Calculated properties

tetragonal Ba2Ag3Ga4Al intermetallic (P-4m2, tetragonal) / DFT (r2SCAN) / volume-specific absorption cross-section σ_abs/V of a small sphere in H₂O (400–700 nm) 22 μm²/μm³ / volume-specific absorption cross-section σ_abs/V of a small sphere in H₂O (700–1350 nm) 5.7 μm²/μm³